DFT results

Calculations on Pt2Cu2Mn (R-3m) with r²SCAN+rVV10 (remark: not the ground state) yield a volume of the conventional unit cell (hexagonal axes, Z = 3) of 205.2 Å³ and a volume per atom of 13.68 Å³.
Calculations on Ca2CdPt4Ge3 (No. 115) with LDA yield a unit cell volume (Z = 1) of 186.1 Å³.
With r2SCAN, we obtain for Li2ZrO3 (lithium zirconate) (No. 65) a volume of the unit cell (Z = 2) of 128.9 Å³.
With PET-OMat-S (machine-learned potential), we obtain for cubic aluminum nitride (No. 216) a cell volume (8 atoms) of 85.29 Å³.